First-principles data

tetragonal HfO$_{2}$, (001)-plane biaxial strain: +0.5% | PBEsol | mean electronic relative permittivity: 5.138 [expt.: unstrained HfO2 (phase not stated): electronic permittivity 4 (from refractive index squared)]
TiSiC$_{2}$ (P3m1) | PBEsol (remark: doubtful) | mean electronic relative permittivity: 13.90 | long-wavelength refractive index (mean over directions): 3.728